{"compound": "HfZn2", "space_group": "P63/mmc", "method": "DFT-PBEsol", "unit cell volume (Z = 4) [Å³]": 189.1}
{"compound": "Zr8AgAuIn2", "space_group": "C2/m", "method": "DFT-HSE06", "unit-cell volume (Z = 2) [Å³]": 523.2}
{"compound": "PdB4", "space_group": "R-3m", "method": "DFT-r2SCAN", "cell volume (hexagonal axes) [Å³]": 123.4, "number of formula units Z": 3}
{"compound": "Ti2Ge", "space_group": "P63/mmc", "method": "DFT (LDA)", "volume of the conventional unit cell (Z = 2) [Å³]": 88.51, "volume per atom [Å³]": 14.75}
{"compound": "Ga2Te3", "space_group": "Cc", "method": "PET-OMAD-S (machine-learned potential)", "volume of the conventional unit cell (20 atoms) [Å³]": 610.1}
{"compound": "body-centered tetragonal Ga", "method": "DFT-PBEsol", "cell volume (2 atoms) [Å³]": 35.33}
{"compound": "Sc2ZrAs2Se2", "space_group": "C2/m", "method": "r2SCAN+rVV10", "unit-cell volume [Å³]": 327.0, "number of formula units Z": 2, "volume per atom [Å³]": 23.36}
{"compound": "Pd2AgGa", "space_group": "I4/mmm", "method": "DFT-r2SCAN", "conventional cell volume [Å³]": 121.4, "number of atoms in the cell": 8, "volume per atom [Å³]": 15.17}
{"compound": "MnGeO4", "space_group": "Pmc21", "method": "r2SCAN+U", "cell volume V [Å³]": 121.2, "number of atoms in the cell": 12}
{"compound": "Ta3NbB4S2", "space_group": "P3m1", "method": "r2SCAN+rVV10", "unit-cell volume (10 atoms) [Å³]": 132.6}
{"compound": "YPdGeSi", "space_group": "Cmcm", "method": "PET-OMat-S (machine-learned potential)", "unit-cell volume [Å³]": 302.3, "number of atoms in the cell": 16}
{"compound": "VRh", "space_group": "Cmmm", "method": "DFT-r2SCAN", "cell volume V [Å³]": 107.4, "number of atoms in the cell": 8}